DFT results

r2SCAN meta-GGA run on L11 PtAg [R-3m] finished: lowest optical phonon frequency at Γ (imaginary shown as negative) = 71.71 cm⁻¹
PET-OMAD-S (machine-learned potential) run on Si2GeSn [Pmm2], +0.75% biaxial strain in the (001) plane finished: lowest optical phonon frequency at Γ (imaginary shown as negative) = 72.00 cm⁻¹
r2SCAN meta-GGA run on fluorite-type cobalt disilicide, +0.75% uniaxial strain along [001] finished: lowest optical phonon frequency at Γ (imaginary shown as negative) = 330.8 cm⁻¹, ab-plane electron-phonon resistivity at room temperature = 9.084 μΩ·cm, phonon-limited electrical resistivity ρc at room temperature = 8.864 μΩ·cm, electron-phonon mass enhancement parameter λ = 0.388, electron mean free path λ (300 K) = 11.03 nm [expt.: unstrained CoSi2 (fluorite, Fm-3m): resistivity = 15 μΩ cm (298 K, approximate)]
DFT (PBEsol) run on CdCsKSe2 [P-4m2] finished: lowest optical phonon frequency at Γ (imaginary shown as negative) = 50.28 cm⁻¹
DFT (PBE) run on AlCu [P-6m2] finished: lowest optical phonon frequency at Γ (imaginary shown as negative) = 171.4 cm⁻¹
rigid-ion Morse (force field) run on MgO2Zn [P-6m2], +2% uniaxial strain along [1-100], other dimensions held finished: lowest optical phonon frequency at Γ (imaginary shown as negative) = 215.5 cm⁻¹
PET-MAD-S 1.6 (machine-learned potential) run on AgIrMoRu [P3m1] finished: lowest optical phonon frequency at Γ (imaginary shown as negative) = 53.64 cm⁻¹
DFT (PBEsol) run on TiMoN [P3m1] finished: lowest optical phonon frequency at Γ (imaginary shown as negative) = 200.1 cm⁻¹, ab-plane electron-phonon resistivity at room temperature = 16.89 μΩ·cm, phonon-limited electrical resistivity ρc at room temperature = 14.30 μΩ·cm, electron-phonon mass enhancement parameter λ = 0.365, electron mean free path λ (300 K) = 7.532 nm
PET-OMat-S (machine-learned potential) run on BInPSb [R3m] finished: lowest optical phonon frequency at Γ (imaginary shown as negative) = 71.69 cm⁻¹
DFT (PBEsol) run on A15 AuTa3 finished: lowest optical phonon frequency at Γ (imaginary shown as negative) = 77.72 cm⁻¹
DFT (PBEsol) run on rock-salt NbC [Fm-3m], +2.4% uniaxial strain along [110] finished: lowest optical phonon frequency at Γ (imaginary shown as negative) = 514.2 cm⁻¹, electron-phonon mass enhancement parameter λ = 0.851, electron mean free path λ (300 K) = 3.787 nm [expt.: unstrained NbC (Fm-3m): electron–phonon coupling constant = 0.72]
SCAN run on GeHfNi [F-43m] finished: lowest optical phonon frequency at Γ (imaginary shown as negative) = 202.1 cm⁻¹
PET-OMat-S (machine-learned potential) run on LaO2SV [P4/mmm] finished: lowest optical phonon frequency at Γ (imaginary shown as negative) = -190.1 cm⁻¹
DFT (PBEsol) run on KLaTe2 [R-3m] finished: lowest optical phonon frequency at Γ (imaginary shown as negative) = 87.80 cm⁻¹, mean κ_lat (T = 300 K) = 2.256 W/mK, lattice thermal conductivity perpendicular to the c axis at room temperature = 2.708 W/mK, c-axis component of the lattice thermal conductivity tensor at room temperature = 1.354 W/mK, mean phonon thermal conductivity κph at room temperature, excluding phonon-isotope scattering = 2.289 W/mK
r2SCAN meta-GGA run on TaWSi [P3m1] finished: lowest optical phonon frequency at Γ (imaginary shown as negative) = 96.15 cm⁻¹
PET-MAD-S 1.6+D3(BJ) (machine-learned potential) run on Cd2SSe [P-4m2] finished: lowest optical phonon frequency at Γ (imaginary shown as negative) = 44.54 cm⁻¹